Calculations on a Co(111) (Fm-3m)/MoS2(0001) (R3m) stack with r²SCAN+rVV10 with HSE06 band edges (remark: this method failed a lab check: a barrier's change between two metals on one substrate) yield an n-type Schottky barrier height of 0.63 eV and a p-type Schottky barrier height of 0.78 eV. In experiments on Co on MoS2, the Schottky barrier for electrons is 38 meV, or 0.038 eV (monolayer, flatband barrier, direct contact without hBN).
With r²SCAN with HSE06 band edges, we obtain for a film of CoGa on AlN(000-1) (remark: this method failed its lab check) an n-type Schottky barrier height of 2.23 eV and a p-type Schottky barrier height of 3.38 eV.
Calculations on a NbAs2(001) (C2/m)/SrCN2(01-12) (R-3m) stack with r²SCAN+rVV10 with HSE06 band edges (remark: this method failed a lab check: a barrier's change between two metals on one substrate) yield an n-type Schottky barrier height of 1.07 eV and a p-type Schottky barrier height of 3.33 eV.
Calculations on a Pt(100) (Fm-3m)/WO3(001) (P4/nmm) stack with r²SCAN+rVV10 with HSE06 band edges (remark: this method failed a lab check: a barrier's change between two metals on one substrate) yield an n-type Schottky barrier height of -0.295 eV and a p-type Schottky barrier height of 1.96 eV.
With r²SCAN with HSE06 band edges, we obtain for a film of NiGa on InP(001) (remark: this method failed a lab check: a barrier's change between two contacts on one III–V crystal; this method failed a lab check: a barrier's change between two nitrides or other such compounds on Si or Ge) an n-type Schottky barrier height of 0.430 eV and a p-type Schottky barrier height of 0.906 eV.
Calculations on a film of NbB2 on InP(110) with r²SCAN with HSE06 band edges (remark: this method failed a lab check: a barrier's change between two contacts on one III–V crystal; this method failed a lab check: a barrier's change between two nitrides or other such compounds on Si or Ge) yield an n-type Schottky barrier height of 0.306 eV and a p-type Schottky barrier height of 1.03 eV.
Calculations on TiAl(101) on HfO2(−111) (baddeleyite structure) with r²SCAN+rVV10 with HSE06 band edges yield an n-type Schottky barrier height of 1.58 eV.
Calculations on ScSi(010)/Si(001) interface with Ge substituted for Si (areal density 1.69 × 10¹⁴ cm⁻²) with r2SCAN (remark: the Fermi level reaches a band edge; an idealized interface; this method failed its lab check) yield a Schottky barrier height for electrons of -0.04 eV and a hole barrier height of 0.82 eV.